CMgNiRh2 (space group P4/mmm) / r2SCAN meta-GGA / wavenumber of the lowest-lying optical phonon at the Brillouin zone centre (negative if imaginary): 90.62 cm^-1
BaCs2Te4Zn2 (space group C2/m) / DFT (PBEsol) / volume: 37.9 Å³/atom